formula & space group & method & result \\
\hline
cubic GeMg$_4$O$_8$Si & F$\bar{4}$3m & r2SCAN meta-GGA & cell volume 542.6 Å³; number of formula units Z 4 \\
rhombohedral Cd$_3$Hg$_2$S$_3$Se$_2$ & R3m & r2SCAN meta-GGA & cell volume (hexagonal axes) 809.9 Å³; number of formula units Z 3 \\
PdPtAu4 & Amm2 & r2SCAN meta-GGA & cell volume (Z = 2) 200.4 Å³ \\
YAgO2 & R-3m & r2SCAN meta-GGA & cell volume (hexagonal axes) 198.0 Å³; number of atoms in the cell 12 \\
monoclinic CRe$_2$Si$_2$Th$_2$ & C2/m & r2SCAN meta-GGA & cell volume 259.6 Å³; number of formula units Z 2; volume per atom 18.54 Å³ \\
tetragonal BaBiO$_6$TeTl & P4/nmm & r2SCAN meta-GGA & cell volume 308.6 Å³; number of formula units Z 2; volume per atom 15.43 Å³ \\
cubic La$_3$PSe$_3$ & Pm$\bar{3}$m & r²SCAN+rVV10 & cell volume 219.4 Å³; number of atoms in the cell 7; volume per atom 31.34 Å³ \\
orthorhombic Co$_7$Rh & Imm2 & DFT (PBEsol) & cell volume (Z = 2) 174.2 Å³; volume per atom 10.89 Å³ \\